Crystal  Symmetry  Theory  Result
hexagonal SnZr2  P63/mmc  DFT-LDA  cell volume V 126.3 Å³; number of atoms in the cell 6; volume per atom 21.04 Å³
orthorhombic FeTa3  Cmcm  PET-OMat-S (machine-learned potential)  cell volume 260.3 Å³; number of atoms in the cell 16; volume per atom 16.27 Å³
TlCeP2Se6  P21/c  r²SCAN+rVV10  cell volume V 1064 Å³; number of formula units Z 4
orthorhombic SbOCl2  Fddd  HSE06+D3  volume of the unit cell 1421 Å³; number of atoms in the cell 64
monoclinic HfGeBr4Cl2  Cm  DFT (r2SCAN)  unit cell volume 583.4 Å³; number of atoms in the cell 16; volume per atom 36.46 Å³
RbAs  P21/c  DFT (r2SCAN)  unit cell volume (16 atoms) 551.8 Å³
trigonal In3AsSb2  P-3m1  DFT (PBEsol)  unit cell volume (6 atoms) 155.1 Å³
monoclinic Ni5LiO6  C2/m  DFT (r2SCAN)  volume of the unit cell 210.7 Å³; number of formula units Z 2; volume per atom 8.780 Å³
AsGaY2N4  Pm  DFT-LDA  cell volume V (8 atoms) 117.7 Å³; volume per atom 14.71 Å³
rhombohedral AuBiPb3S5  R3m  rev-vdW-DF2  conventional cell volume (hexagonal axes, Z = 3) 831.9 Å³
tetragonal Mo2Fe2LaSr3O12  P-4  DFT (r2SCAN)  cell volume V (Z = 1) 246.2 Å³
tetragonal AgPd2Nb  P4/mmm  DFT (r2SCAN)  cell volume (4 atoms) 64.56 Å³